Simulation summary

| formula | space group | functional | result |
|---|---|---|---|
| Na3NbSe4 | I-43m | PBE | unit cell volume 424.2 Å³; number of atoms in the cell 16; volume per atom 26.51 Å³ |
| Sr6Pb2NF | P4/mmm | r2SCAN+rVV10 | cell volume 286.2 Å³; number of formula units Z 1; volume per atom 28.62 Å³ |
| rock-salt niobium(IV) carbide | - | SOGGA | unit cell volume (8 atoms) 87.37 Å³ |
| GeSiO4 | No. 109 | PBE | cell volume 213.4 Å³; number of formula units Z 4 |